First-principles data

(100)-oriented tetragonal intermetallic ZrPd₂Au surface [I4/mmm, no. 139], 4.0-Å-thick slab by SCAN+rVV10 → density of states within about 0.2 eV of the Fermi level 0.987 states/eV per atom
tetragonal intermetallic WPtRu [P4/nmm, no. 129], with the lattice vectors of WPtCu by WC → density of states within about 0.2 eV of the Fermi level 0.797 states/eV per atom
VPd3Au2 [Cmmm], on the lattice of TiPd3Au2 by HSE06 (remark: doubtful: the cell isn't fully relaxed) → density of states within about 0.2 eV of the Fermi level 0.296 states/eV per atom, spin polarisation near the Fermi level 20.48 %, largest spin moment on one atom 2.391 μB
tetragonal intermetallic Sr₂IrPt₃In₄ [P4̄m2, no. 115] by PBEsol → density of states within about 0.2 eV of the Fermi level 0.492 states/eV per atom
hexagonal titanium ditelluride [P6₃/mmc, no. 194] by LDA → density of states within about 0.2 eV of the Fermi level 0.836 states/eV per atom
orthorhombic intermetallic Ta₃Al₅ [Cmmm, no. 65] by MS2 → density of states within about 0.2 eV of the Fermi level 0.489 states/eV per atom
B2 TiRu, under +6.75% shear between [110] and [001] by PBEsol → density of states within about 0.2 eV of the Fermi level 0.257 states/eV per atom, mean Fermi velocity 7.223 10⁵ m/s, energy relative to the unstrained cell 18.55 meV/atom, shear stress 6.312 GPa
hexagonal scandium rhodium germanide (ScRhGe) [P6̄2m, no. 189] by r²SCAN → density of states within about 0.2 eV of the Fermi level 0.359 states/eV per atom
Mo4GaGeC2 [P-6m2] by r²SCAN → density of states within about 0.2 eV of the Fermi level 0.501 states/eV per atom
MoNbAs3 [C2/m], -2.4% biaxial strain in the (100) plane, other dimensions held by HSE06 → density of states within about 0.2 eV of the Fermi level 0.360 states/eV per atom
tetragonal calcium tantalum oxide (Ca₂TaO₄) [I4/mmm, no. 139], under 2 GPa pressure by PBEsol → density of states within about 0.2 eV of the Fermi level 0.340 states/eV per atom
monoclinic ordered In₀.₅Al₀.₅P₀.₅Sb₀.₅ [P2₁/m, no. 11], -2% (001) biaxial strain by PBEsol → density of states within about 0.2 eV of the Fermi level 0.289 states/eV per atom, mean in-plane stress, positive in tension -2.543 GPa
orthorhombic barium iridium oxide (Ba₃IrO₅) [Immm, no. 71] by vdW-DF-C09 → density of states within about 0.2 eV of the Fermi level 0.324 states/eV per atom
hexagonal intermetallic Y₃NiZn₂Al₃ [P6̄2m, no. 189] by PBEsol → density of states within about 0.2 eV of the Fermi level 0.695 states/eV per atom
tetragonal intermetallic Pt₅Au [P4/mmm, no. 123] by HSE03 → density of states within about 0.2 eV of the Fermi level 1.172 states/eV per atom, shear modulus (Hill average) 41.99 GPa, Young's modulus (Hill average) 119.1 GPa, elastic constant C11 333.4 GPa, elastic constant C12 185.1 GPa, elastic constant C13 215.0 GPa
Ti2Ga [Cmcm], +4.5% shear strain between [001] and [100] by r²SCAN (remark: doubtful: the average over energy may be far from the value at the Fermi level itself, and can even change the other way) → density of states within about 0.2 eV of the Fermi level 0.895 states/eV per atom
tetragonal intermetallic ScZrGa [I4mm, no. 107] by HSE06 → density of states within about 0.2 eV of the Fermi level 0.513 states/eV per atom, mean Fermi velocity 4.324 10⁵ m/s, shear modulus (Hill average) 46.32 GPa, Young's modulus (Hill average) 118.8 GPa, elastic constant C11 161.0 GPa, elastic constant C12 32.90 GPa
orthorhombic intermetallic WAu₂ [Immm, no. 71] by WC (remark: doubtful) → density of states within about 0.2 eV of the Fermi level 1.140 states/eV per atom, mean Fermi velocity 3.028 10⁵ m/s
tetragonal hafnium iron silicide (Hf₂FeSi) [I4̄m2, no. 119] by TM → density of states within about 0.2 eV of the Fermi level 0.774 states/eV per atom
tetragonal intermetallic Zn₃TiRh₄ [P4/mmm, no. 123], with the lattice vectors of Al₃TiRh₄ by PBEsol → density of states within about 0.2 eV of the Fermi level 0.367 states/eV per atom
YNiAl4Ge2 [R-3m] by WC → density of states within about 0.2 eV of the Fermi level 0.207 states/eV per atom
tetragonal intermetallic HfAu₄ [I4/m, no. 87] by HSE06 → density of states within about 0.2 eV of the Fermi level 0.178 states/eV per atom, shear modulus (Hill average) 44.12 GPa, Young's modulus (Hill average) 121.2 GPa, elastic constant C11 195.5 GPa, elastic constant C12 127.9 GPa, elastic constant C13 152.6 GPa
rhombohedral lanthanum cobalt nickel oxide (La₂CoNiO₆) [R3̄, no. 148] by r²SCAN+SOC → density of states within about 0.2 eV of the Fermi level 0.652 states/eV per atom, largest spin moment on one atom 1.466 μB, largest orbital moment on one atom, in size 0.168 μB
orthorhombic intermetallic Ti₂Cr [Cmcm, no. 63], +2.4% strain along [010], no Poisson relaxation by PBEsol → density of states within about 0.2 eV of the Fermi level 1.500 states/eV per atom, energy relative to the unstrained cell 5.283 meV/atom, uniaxial stress, positive in tension 4.353 GPa